Computed values

compound  symmetry  case  method  remark  substitution energy [eV]
ordered Mg$_{0.5}$Cd$_{0.5}$Te  Cm, no. 8  Zn atom occupying a Cd lattice site ($\mathrm{Zn_{Cd}}$) (site 1 of 2), 1 of 12 replaced  PBEsol  -  0.04
InNiLi$_2$  F$\bar{4}$3m, no. 216  Zn atom occupying a Li lattice site ($\mathrm{Zn_{Li}}$) (next to 4 Li and 4 Ni), 1 of 16 replaced  PBEsol  -  -0.35
Mg3Y3CuSi2  P-62m  Hf substituting for Y, 1 in 9  MACE-MPA-0 (machine-learned potential)  -  0.81
LaPd2Al4Si  P4/nmm  Ga substituting for Si, 1 in 4  PBEsol  -  0.40
Cu$_5$Pd$_5$Y$_2$  Pmmm, no. 47  Cd atom occupying a Pd lattice site ($\mathrm{Cd_{Pd}}$) (next to 4 Cu, 5 Pd and 3 Y), 1 of 10 replaced  HSE06  -  0.96
SiGe  P-6m2  As substituting for Ge (site 1 of 3), 1 in 24  N12  doubtful: it includes the strain energy of another functional's geometry  0.40
α′-Ag3In  Pm-3m  Hg substituting for In, 1 in 8  LDA  doubtful: it includes the strain energy of another functional's geometry  0.15
CaAg2S2  P-3m1  Hg substituting for Ag, 1 in 18  optB88-vdW  doubtful: it includes the strain energy of another functional's geometry  0.43
TaIr  Pmma  Mo substituting for Ir (site 2 of 2), 1 in 12  PET-OMAD-S (machine-learned potential)  doubtful: the cell, or its vacuum, may be too small for this result  1.57
ordered Zr$_{0.5}$Ti$_{0.5}$Te$_2$  P2/m, no. 10  In atom occupying a Ti lattice site ($\mathrm{In_{Ti}}$), 1 of 4 replaced  LDA  -  2.34
HgCd$_5$S$_3$Se$_3$  Cm, no. 8  Zn atom occupying a Cd lattice site ($\mathrm{Zn_{Cd}}$) (site 1 of 5), 1 of 15 replaced  HSE06  -  -0.28
Sn$_3$Ge$_5$Si$_4$  Cm, no. 8  Sb atom occupying a Sn lattice site ($\mathrm{Sb_{Sn}}$) (next to 3 Ge and 1 Sn), 1 of 9 replaced  r2SCAN  doubtful  0.35
Co$_2$RhNb  P4/mmm, no. 123  Cu atom occupying a Rh lattice site ($\mathrm{Cu_{Rh}}$), 1 of 8 replaced  r2SCAN  -  0.95
Li2BeSiTe4  I-4  Zn substituting for Li (site 1 of 2), 1 in 8  r2SCAN  -  2.34
MgP2  Cmce  Sn substituting for P (4-fold site), 1 in 24  HSE06  doubtful: it includes the strain energy of another functional's geometry  1.97
HfSi2C3  Imm2  Lu substituting for Hf, 1 in 9  HSE06  doubtful: it includes the strain energy of another functional's geometry  1.69
β-MoGe$_2$  I4/mmm, no. 139  Pb atom occupying a Ge lattice site ($\mathrm{Pb_{Ge}}$), 1 of 18 replaced  r2SCAN+rVV10  -  2.04
antiperovskite Ca3SnO  Pm-3m  Te substituting for Sn, 1 in 7  HSE06  doubtful: it includes the strain energy of another functional's geometry  0.60
ordered Mg$_{0.2}$Hg$_{0.8}$Te  Cm, no. 8  Br atom occupying a Te lattice site ($\mathrm{Br_{Te}}$) (site 5 of 5), 1 of 15 replaced  vdW-DF  doubtful: it includes the strain energy of another functional's geometry  -0.62
Y2Au3Ga4Al  C222  Li substituting for Ga (site 3 of 3), 1 in 12  r2SCAN  -  0.73
ZrCo$_2$Si$_2$  I4/mmm, no. 139  W atom occupying a Zr lattice site ($\mathrm{W_{Zr}}$), 1 of 5 replaced  MACE-MPA-0 (machine-learned potential)  -  3.42
FePdAl2  P4/mmm  Zn substituting for Al, 1 in 16  AM05  doubtful: it includes the strain energy of another functional's geometry  0.85
hexagonal Ga$_2$S$_3$  -  Te atom occupying a Ga lattice site ($\mathrm{Te_{Ga}}$) (site 1 of 2), 1 of 12 replaced  PBEsol  -  2.78
Zr3Ti5N8  F222  C substituting for N (site 2 of 5), 1 in 16  LDA  doubtful: it includes the strain energy of another functional's geometry  2.45